Computed values

1. TaMo2Cr in P4mm: DFT (r2SCAN) electronic DOS at the Fermi energy 0.45 per eV per atom
2. wurtzite BP in P63mc: DFT (PBEsol) minimum optical phonon frequency ω_min at the Γ point (imaginary modes negative) 209.6 cm-1, orientation-averaged phonon thermal conductivity at 300 K 447.8 W m-1 K-1, phonon thermal conductivity κph in the plane normal to c at 300 K 478.3 W m-1 K-1, c-axis κ_lat at 300 K 386.9 W m-1 K-1, κl,avg (300 K, no isotope scattering) 489.6 W m-1 K-1; vs experiment: BP (F-43m): thermal conductivity = 540 W/(m K); BP (cubic, F-43m): thermal conductivity = 500 W/(m K) (298 K); BP (zincblende, F-43m): thermal conductivity = 4.6 W/(cm K), or 460 W/(m K)
3. Ga2 Mg7 Pd2 in C2/m: isotropic Eliashberg theory in r2SCAN Tc from the isotropic Eliashberg equations using r2SCAN with any SOC correction applied 0.0 K
4. Ag1 Al6 Cu1 in Fm-3m: HSE03 calculated bandgap 0.00 eV
5. Ge2 K2 O7 Zr1 in C2/c, Al substitutional on Zr (Al_Zr): r2SCAN with HSE06 band edges no-phonon line energy for electron trapping by the defect in charge state 0 3.84 eV, relaxation energy for electron capture in charge state 0 1.44 eV, average phonon energy for electron capture in charge state 0 57 meV, S (Huang–Rhys, lower bound) for e⁻ capture at q = 0 25.4, classical NMP barrier (e⁻ capture, initial charge state 0) 1.00 eV, emission peak energy for radiative electron capture in charge state 0 2.40 eV
6. ordered Mg0.5Cd0.5S in R3m: DFT (r2SCAN) (remark: signs depend on the cell's orientation) d15 coefficient 4.5 pC/N, d22 coefficient 4.8 pC/N, d31 coefficient 3.1 pC/N, d33 coefficient -6.2 pC/N
7. zinc-blende CdS in F-43m, Co on Cd's site: r2SCAN with HSE06 band edges photoluminescence linewidth at 300 K for recombination of a conduction-band electron with the defect in charge state +1 0.29 eV
8. B1 Cs1 Li2 S3 in Pnma: DFT (r2SCAN) calculated bandgap 3.52 eV
9. B1 O3 Tl3 in P63/m: DFT (r2SCAN) principal component of the electric field gradient at the oxygen site -5.04 ×10²¹ V/m², quadrupole asymmetry parameter for oxygen 0.67, O quadrupolar coupling magnitude 3.12 MHz, O NQR frequency ν_NQR (highest line) 0.872 MHz
10. Co4 Fe3 Ga1 in P4/mmm: DFT (r2SCAN) largest atom-resolved magnetic moment 3.07 μ_B, magnetic polarization J 1.90 T, absolute spin polarisation at the Fermi level 80 %, FM stabilisation energy against the most favourable competing order 241 meV per magnetic atom
11. Li3CmAs2 in P-3m1: DFT (r2SCAN) enthalpy of formation -1.10 eV per atom
12. Br1 H1 S1 Tl2 in P21/m, +2% [100] uniaxial strain: DFT (PBEsol) strain energy per atom 0.448 meV atom⁻¹, uniaxial stress σ (positive in tension) 0.272 GPa
13. Ba1 Br6 Cs2 Mn1 in P-3m1: DFT (LDA) magnetic moment per atom 0.50 μB per atom
14. B2SeS2 in I41md: DFT (r2SCAN) refractive index for light polarized perpendicular to the c axis 2.514, n (E ∥ c) 2.422
15. (110)-oriented Ge2 Li1 O6 V1 surface in C2/c, on: cation: r2SCAN+U energy change upon H2O adsorption on a metal or metalloid ion -1.01 eV, energy change upon NH3 adsorption on a metal or metalloid ion -1.13 eV, adsorption energy difference (H2O minus NH3) at a metal or metalloid cation site 0.11 eV
16. Li2PbI4 in C2/m: rev-vdW-DF2 V/N 37.7 Å3/atom